the relaxation of a second structure type (r2SCAN) run on half-Heusler LiInSn finished: theoretical Kohn–Sham gap of the ZrBeSi-type polymorph relative to the original structure = 0.00 eV, ΔV/V for the transformation to the ZrBeSi structure type = -5.7 %